Calculated properties

Calculations on CuPt-ordered GaAs0.5Sb0.5 with SG4 yield a cell volume per atom of 25.5 A^3/atom.
Calculations on Ta2Mo2CN (space group Pm) with DFT (r2SCAN) yield a ⟨d_NN⟩ (Mo site, 3-fold coordination) of 2.131 Å.
With DFT (r2SCAN), we obtain for orthorhombic NbLaSr2N4 (space group Pmn2_1) a d_NN(Nb–N) of 1.92 Å, a d_NN(La–N) of 2.30 Å and a d_NN(Sr–N) of 2.42 Å.
Calculations on trigonal Pt2SbSe3 (space group P-3m1) with hybrid DFT (HSE06) yield a calculated electronic band gap of 0.00 eV.